First-principles data

PdPtAu (C2/m)
functional: r2SCAN
calculated band gap E<sub>g</sub>: 0.00 eV

rubidium copper vanadium sulfide RbCu<sub>2</sub>VS<sub>4</sub> (Ama2)
functional: r2SCAN
highest electromechanical coupling k² in the thickness-shear mode: 4.6 %
largest effective transverse piezoelectric coefficient of a clamped film: 0.29 C/m2
energy harvesting figure of merit in the optimum orientation: 1.1 GPa

K<sub>2</sub>NiC<sub>2</sub>O<sub>6</sub> (R-3m)
functional: r²SCAN+U shifted to the HSE06 gap
energy at which direct absorption first reaches 1 per micrometre: 5.18 eV
calculated optical absorption onset relative to E<sub>g</sub>: 0.57 eV
energy at which direct absorption first reaches 10 per micrometre: 6.06 eV
direct absorption coefficient at 589 nm: 0.00 per μm
photovoltaic efficiency limit of a 0.5 μm film from direct optical transitions: 0.0 %

La-Mn-Sn compound La<sub>3</sub>Mn<sub>2</sub>Sn<sub>7</sub> (Cmmm)
functional: r2SCAN
g(E<sub>F</sub>): 0.43 per eV per atom

cesium potassium gold antimonide CsKAuSb (P2<sub>1</sub>/m)
functional: r²SCAN+rVV10
energy above the ground-state hull: 0.0 meV per atom
cohesive energy: 2.69 eV/atom
ρ<sub>calc</sub>: 5.56 g cm⁻³
heat of formation with spin-orbit effects included: -0.601 eV/atom

GaCdPS (R3m)
functional: r²SCAN with spin–orbit coupling
900 K intrinsic carrier concentration: 7.4e+14 cm^-3

SmIr2Si2 (I4/mmm), 193Ir Mössbauer spectrum
functional: r2SCAN
iridium isomer shift referenced to metallic iridium: -0.10 mm/s

ZnB2SiO6 (R-3)
functional: MACE-MPA-0 (machine-learned potential)
lowest optical phonon frequency at Γ (imaginary shown as negative): 163.7 cm^-1

Y-Ir-Zn compound Y<sub>5</sub>Ir<sub>4</sub>Zn (P4/mmm)
functional: r2SCAN
CIELAB lightness: 77
CIELAB red-green coordinate a*: 7
CIELAB yellow-blue coordinate b*: 19
C* value in CIELAB color space: 20

Pm-3m ScAl3(100) on F-43m AlSb(100)
functional: r²SCAN+rVV10
minimum interfacial distance: 2.73 Å
interface dipole Δ: -0.85 eV

Pa-Pt-Be compound PaPtBe (P6<sub>3</sub>/mmc)
functional: r2SCAN
total spin moment M<sub>spin</sub> with spin–orbit coupling (SOC): 0.00 μB per formula unit

BeCd<sub>3</sub>SeTe<sub>3</sub> (P3m1)
functional: PET-OMat-S (machine-learned potential)
volume: 31.2 Å^3/atom

Co<sub>2</sub>TeO<sub>6</sub> (P4<sub>2</sub>/mnm), at 300 K
functional: r²SCAN+U
lattice thermal conductivity κ<sub>L</sub>: 43 W m-1 K-1
lattice thermal conductivity without isotope scattering: 44 W m-1 K-1
phonon thermal conductivity for a grain size of 100 nm: 21 W m-1 K-1
phononic thermal diffusivity: 15 mm²/s
volumetric heat capacity at constant volume: 2.92 MJ/(m³ K)
heat-capacity-weighted anharmonic phonon linewidth as a percentage of frequency: 0.48

beta-Ga<sub>2</sub>O<sub>3</sub> (C2/m), silicon–zinc defect pair (SiGa–ZnGa)
functional: r2SCAN
complex binding energy (positive if bound) for Si<sub>Ga</sub> (q = +1) + Zn<sub>Ga</sub> (q = 0) ⇌ (Si<sub>Ga</sub>-Zn<sub>Ga</sub>) (q = +1): 0.25 eV
complex binding energy (positive if bound) for Si<sub>Ga</sub> (q = +1) + Zn<sub>Ga</sub> (q = -1) ⇌ (Si<sub>Ga</sub>-Zn<sub>Ga</sub>) (q = 0): 0.56 eV

Ga2Te2Se (Cc)
functional: r²SCAN+rVV10
lattice thermal conductivity κ<sub>a</sub> at 300 K from r2SCAN BTE calculations: 4.18 W m-1 K-1
lattice thermal conductivity along the b axis at 300 K (BTE, r2SCAN): 3.05 W m-1 K-1
lattice contribution to the c-axis thermal conductivity at 300 K from Boltzmann transport theory at the r2SCAN level: 4.67 W m-1 K-1
Λ at κ<sub>cum</sub>/κ<sub>L</sub> = 0.5 (r2SCAN phonon BTE, 300 K): 69.4 nm
isotopically pure average lattice thermal conductivity at 300 K (r2SCAN, BTE): 3.90 W m-1 K-1
proportion of heat-carrying phonon scattering due to four-phonon interactions in an r2SCAN BTE calculation at 300 K: 11.6 %

beta-cristobalite SiO<sub>2</sub> (I-42d)
functional: HSE06
calculated band gap E<sub>g</sub>: 7.65 eV
measured: SiO2 (hexagonal, P3121): band gap 8.9 eV (direct)